First-principles data

[PBEsol+D3] MgAu₂Bi(110) slab (P4/mmm), 9.7 Å film: density of states within about 0.2 eV of the Fermi level = 0.337 states/eV per atom
[DFT-PBEsol] Nb₃Ni₄ (I4/mmm), -0.75% biaxial strain in the (110) plane: density of states within about 0.2 eV of the Fermi level = 0.701 states/eV per atom, energy relative to the unstrained cell = 2.136 meV/atom, mean in-plane stress, positive in tension = -2.928 GPa
[HSEsol] Sc4RuNi2Zn (R-3m): density of states within about 0.2 eV of the Fermi level = 0.447 states/eV per atom
[DFT-r2SCAN] CuNi₂Se₄ (C2/m), on the lattice of CuFe2Se4: density of states within about 0.2 eV of the Fermi level = 0.595 states/eV per atom
[r2SCAN+SOC] ZrBiSe (Immm), on the lattice of ZrSbSe: density of states within about 0.2 eV of the Fermi level = 0.178 states/eV per atom
[DFT-r2SCAN] HgSnSTe (P2/m): density of states within about 0.2 eV of the Fermi level = 0.249 states/eV per atom
[DFT-PBEsol] ZnY₂Cu₂ (P4/mbm) (remark: doubtful): density of states within about 0.2 eV of the Fermi level = 0.795 states/eV per atom
[DFT-r2SCAN] TaNi (P4/mmm), on the lattice of TaPd: density of states within about 0.2 eV of the Fermi level = 0.858 states/eV per atom, mean Fermi velocity = 4.557 10⁵ m/s, spin polarisation near the Fermi level = -1.95 %, largest spin moment on one atom = 0.322 μB, Drude plasma energy (mean over directions) = 5.940 eV, Drude plasma energy (in the basal plane) = 6.178 eV
[DFT (LDA)] L12 CrPt₃ (Pm-3m): density of states within about 0.2 eV of the Fermi level = 1.140 states/eV per atom, spin polarisation near the Fermi level = 60.00 %, largest spin moment on one atom = 2.459 μB [expt.: ordered moment = 2.22 μB (for Cr, 300 K, ordered alloy)]
[DFT-HSE06] AgCuAl₄(11-20) slab (P3m1), 7.1 Å film (remark: doubtful): density of states within about 0.2 eV of the Fermi level = 0.283 states/eV per atom
[HSE03] ZrTa₂Ti₃ (P4/mmm): density of states within about 0.2 eV of the Fermi level = 1.121 states/eV per atom
[HSE06+D3(BJ)] W₂VS₃Se₃ (Cm): density of states within about 0.2 eV of the Fermi level = 0.261 states/eV per atom
[MS-B86bl] W₃Ru₂ (R-3m): density of states within about 0.2 eV of the Fermi level = 0.694 states/eV per atom
[DFT-r2SCAN] Pd₃Sn (Fm-3m): density of states within about 0.2 eV of the Fermi level = 0.401 states/eV per atom, mean Fermi velocity = 8.775 10⁵ m/s
[revTPSS] BaLaPd₂P₂ (P-3m1): density of states within about 0.2 eV of the Fermi level = 0.261 states/eV per atom
[r2SCAN+SOC] rock-salt GaP (Fm-3m): density of states within about 0.2 eV of the Fermi level = 0.510 states/eV per atom, mean Fermi velocity = 8.109 10⁵ m/s